DFT results

## Zr₂Ti₃Ir (space group #166), 193Ir Mössbauer spectrum
r2SCAN meta-GGA results
δ(Ir) relative to metallic Ir: 2.41 mm/s